We ran r²SCAN on NaCu2O2 (Pnma, no. 62) and found that its shear modulus of elasticity is 36.2 GPa, its modulus of elasticity is 93.4 GPa, its Poisson's ratio ν is 0.29, its mass density is 5.11 g/cm3, its bulk modulus (K) is 67.6 GPa and its universal anisotropy factor AU is 1.4.
We ran r²SCAN on LaMgAgGa (F-43m) and found that its shear modulus of elasticity is 23.3 GPa, its modulus of elasticity is 61.9 GPa, its Poisson's ratio ν is 0.33, its mass density is 6.15 g/cm3, its bulk modulus (K) is 60.9 GPa and its universal anisotropy factor AU is 0.06.
We ran r2SCAN+rVV10 on NaTaCl6 (P21/c) and found that its shear modulus of elasticity is 7.5 GPa, its modulus of elasticity is 19.0 GPa, its Poisson's ratio ν is 0.28, its mass density is 3.44 g/cm3, its bulk modulus (K) is 14.2 GPa and its universal anisotropy factor AU is 0.40.
We ran r²SCAN on Ti2Ga (P63/mmc, no. 194) and found that its shear modulus of elasticity is 71.2 GPa, its modulus of elasticity is 178 GPa, its Poisson's ratio ν is 0.25, its mass density is 5.68 g/cm3, its bulk modulus (K) is 118 GPa and its universal anisotropy factor AU is 0.13.
We ran r2SCAN+rVV10 on Ba3Sb4O (P21/c, no. 14) and found that its shear modulus of elasticity is 13.6 GPa, its modulus of elasticity is 35.5 GPa, its Poisson's ratio ν is 0.30, its mass density is 5.63 g/cm3, its bulk modulus (K) is 29.4 GPa and its universal anisotropy factor AU is 0.37.
When Ca3Mn2O7 (Cmc21) is calculated with r²SCAN, the shear modulus of elasticity is 86 GPa and the modulus of elasticity is 221 GPa.
We ran r²SCAN on WMoC (Pca21, no. 29) and found that its shear modulus of elasticity is 167 GPa and its modulus of elasticity is 428 GPa.
We ran r²SCAN on CrPd6Ag (P4/mmm, no. 123) and found that its shear modulus of elasticity is 50.9 GPa, its modulus of elasticity is 138 GPa, its Poisson's ratio ν is 0.36, its mass density is 11 g/cm3, its bulk modulus (K) is 164 GPa and its universal anisotropy factor AU is 1.1.